Formula  Symmetry  Theory  Lowest optical phonon at the zone centre (negative if imaginary) [cm⁻¹]  Mean lattice thermal conductivity at 300 K [W/(m K)]  Mean lattice thermal conductivity at 300 K with a single isotope of each element [W/(m K)]
elpasolite Cs2NaYF6  Fm-3m, #225  DFT-PBEsol  61.15  0.764  0.764